Calculated properties

crystal, symmetry, theory, remark, total spin moment per formula unit [μB]
Nb₂O₈W, No. 59, r²SCAN+rVV10, -, 0.00
Fe2Pd8Bi, C2/m, DFT (r2SCAN), -, 8.26
LaSc₅, No. 8, DFT (r2SCAN), -, 0.00
MnPd2Zn, Fm-3m, LDA (VWN), another spin order may be lower, 4.24